formula	symmetry	observed	functional	constant-pressure heat capacity at 300 K from a machine-learning potential [J/(mol K)]
Hf3AlN	Cmcm, #63	Hf3AlN (phase not stated): heat capacity 124 J/(mol K) (ceramic, 298 K)	PET-OMAD, quasi-harmonic to first order, at constant pressure (on a structure that the potential relaxed and DFT didn't)	111.0